ordered Ba0.5Sr0.5Si [Amm2, #38]; r2SCAN; plasma energy (a) 2.8 eV; plasma energy (b) 1.9 eV; plasma energy (c) 1.1 eV
Fe7Ni [Im-3m, #229]; PBEsol; plasma energy (carriers by spin, majority) 4.9 eV; states at Fermi level (carriers by spin, majority) 0.44 per eV per atom; electron phonon coupling lambda (carriers by spin, majority) 0.22; transport electron phonon coupling (carriers by spin, majority) 0.22; plasma energy (carriers by spin, minority) 2.1 eV; states at Fermi level (carriers by spin, minority) 0.57 per eV per atom
HoRuGa3 [Pm-3m]; r2SCAN; plasma energy 3.6 eV; root mean square Fermi speed 0.49 ×10⁶ m/s; states of both spins at Fermi level 0.35 per eV per atom; electron phonon coupling lambda 0.41; transport electron phonon coupling 0.43; phonon energy below which half of the transport coupling lies 14 meV
ScGe3 [Cmcm, #63]; r2SCAN; plasma energy (a) 6.0 eV; plasma energy (b) 3.5 eV; plasma energy (c) 6.2 eV
Ti4C3O [R-3m, #166]; r2SCAN; plasma energy 3.8 eV; root mean square Fermi speed 0.39 ×10⁶ m/s; states of both spins at Fermi level 0.36 per eV per atom; electron phonon coupling lambda 0.61; transport electron phonon coupling 0.64; phonon energy below which half of the transport coupling lies 34 meV
Sr3Mg6In5 [Immm, #71]; r2SCAN; plasma energy 3.4 eV; root mean square Fermi speed 0.47 ×10⁶ m/s; coupling weighted logarithmic mean phonon energy 9.9 meV; coupling weighted root mean square phonon energy 14 meV; lambda times mean square phonon energy 110 meV²; phonon energy below which half of lambda lies 9.3 meV
TaTe3 [Cmcm, #63]; r2SCAN; plasma energy (a) 4.4 eV; plasma energy (b) 1.1 eV; plasma energy (c) 3.0 eV
Ta3W [P4/mmm, #123]; r2SCAN; plasma energy (a) 8.1 eV; plasma energy (c) 8.4 eV
Ca2NiPt2 [Immm, #71]; r2SCAN; plasma energy 3.5 eV; root mean square Fermi speed 0.47 ×10⁶ m/s; coupling weighted logarithmic mean phonon energy 13 meV; coupling weighted root mean square phonon energy 16 meV; lambda times mean square phonon energy 44 meV²; phonon energy below which half of lambda lies 12 meV
YRh4Ge2 [Pnma, #62]; PBEsol; plasma energy 2.0 eV; root mean square Fermi speed 0.24 ×10⁶ m/s; states of both spins at Fermi level 0.39 per eV per atom; electron phonon coupling lambda 0.27; transport electron phonon coupling 0.26; phonon energy below which half of the transport coupling lies 13 meV
ZrGe [Pnma, #62]; r2SCAN; plasma energy 2.4 eV; root mean square Fermi speed 0.49 ×10⁶ m/s; coupling weighted logarithmic mean phonon energy 19 meV; coupling weighted root mean square phonon energy 21 meV; lambda times mean square phonon energy 60 meV²; phonon energy below which half of lambda lies 19 meV
MgPd7As2 [I4/mmm]; r2SCAN; plasma energy (a) 4.0 eV; plasma energy (c) 4.4 eV